Calculated properties

Formula; Symmetry; Theory; Theoretical absorption onset energy minus bandgap [eV]; Direct absorption edge (α = 10 μm⁻¹) [eV]; Direct optical absorption coefficient α at λ = 589 nm [per μm]; η_max of an ideal 0.5 μm thick solar cell (direct transitions only) [%]
Rb2KGaAs2; Ibam; r2SCAN+rVV10 shifted to the HSE06 gap; 0.25; 2.13; 8.9; 25.6